Task: estimate the r2SCAN+rVV10 result for the strontium lanthanum scandium selenide Sr3La3ScSe8 [R-3m, no. 166].
Answer: energy above hull 68 meV/atom, cohesive energy 5.19 eV/atom, states at Fermi level 0.33 per eV per atom, unenhanced Sommerfeld coefficient 11.7 mJ/(mol K²) and density 5.00 g/cm³

Q: What does PBEsol+DMFT give for the calcium lanthanum nickel silicide CaLaNi2Si4 [Amm2, no. 38]?
A: The electronic heat capacity coefficient γ is 7.400 mJ/(mol K²).

Q: What does r2SCAN give for intermetallic Cr3Ni12Cu [P4/mmm, no. 123]?
A: The energy above hull is 31 meV/atom, the cohesive energy is 4.36 eV/atom, the states at Fermi level is 1.01 per eV per atom, the unenhanced Sommerfeld coefficient is 38.2 mJ/(mol K²) and the density is 8.79 g/cm³.

Task: estimate the r2SCAN result for intermetallic CrNi2Pt8 [C2/m, no. 12].
Answer: energy above hull 32 meV/atom, cohesive energy 5.46 eV/atom, states at Fermi level 0.87 per eV per atom, unenhanced Sommerfeld coefficient 22.7 mJ/(mol K²), density 18.08 g/cm³ and formation energy with spin-orbit coupling -0.150 eV/atom

Task: estimate the PBEsol+DMFT result for a (100)-oriented surface of titanium chromium nitride TiCrN [P4/nmm, no. 129] (thickness t = 5.9 Å).
Answer: electronic heat capacity coefficient γ 20.025 mJ/(mol K²)

Task: estimate the r2SCAN result for intermetallic Ca3Cu11 [Immm, no. 71].
Answer: energy above hull 61 meV/atom, cohesive energy 3.56 eV/atom, states at Fermi level 0.36 per eV per atom, unenhanced Sommerfeld coefficient 11.8 mJ/(mol K²) and density 5.91 g/cm³

Task: estimate the PBEsol+DMFT result for the zirconium molybdenum nitride Zr4MoN5 [R-3m, no. 166].
Answer: electronic heat capacity coefficient γ 12.21 mJ/(mol K²)

Q: What does r2SCAN give for intermetallic Sr2Ag3Sn2 [C2/m, no. 12]?
A: The energy above hull is 89 meV/atom, the cohesive energy is 3.08 eV/atom, the states at Fermi level is 0.24 per eV per atom, the unenhanced Sommerfeld coefficient is 3.92 mJ/(mol K²), the density is 6.66 g/cm³ and the formation energy with spin-orbit coupling is -0.406 eV/atom.

Task: estimate the r2SCAN result for the gallium titanium oxide Ga2Ti7O6 [C2/m, no. 12].
Answer: isochoric heat capacity (50 K) 28 J/(mol K), isochoric heat capacity (100 K) 116 J/(mol K), isochoric heat capacity (200 K) 243 J/(mol K), isochoric heat capacity (298 K) 300 J/(mol K), isochoric heat capacity (600 K) 352 J/(mol K) and isochoric heat capacity (1000 K) 366 J/(mol K)

When PtBi2 (α) is measured, the linear thermal expansion coefficient is 11 10⁻⁶/K (293 K).
Q: What does PBEsol give for pyrite-type PtBi2?
A: The lowest optical phonon at the zone centre (negative if imaginary) is 41.50 cm⁻¹, the mean linear thermal expansion coefficient at 300 K is 10.40 10⁻⁶/K, the mean Grüneisen parameter at 300 K is 1.848, the heat capacity at constant pressure at 300 K is 75.30 J/(mol K) and the entropy at 298.15 K is 139.44 J/(mol K).

Measurements on U3Fe2Si7 (Cmmm) find a density of 8.6 g/cm³ (X-ray density, X-ray diffraction).
Task: estimate the r2SCAN result for the uranium iron silicide U3Fe2Si7 [Cmmm, no. 65].
Answer: energy above hull 0.0 meV/atom, cohesive energy 5.30 eV/atom, states at Fermi level 0.40 per eV per atom, unenhanced Sommerfeld coefficient 11.4 mJ/(mol K²), density 8.60 g/cm³ and formation energy with spin-orbit coupling -0.441 eV/atom

Task: estimate the r2SCAN result for the lanthanum palladium silicide LaPdSi2 [Cmcm, no. 63].
Answer: energy above hull 17 meV/atom, cohesive energy 5.24 eV/atom, states at Fermi level 0.37 per eV per atom, unenhanced Sommerfeld coefficient 3.52 mJ/(mol K²) and density 6.35 g/cm³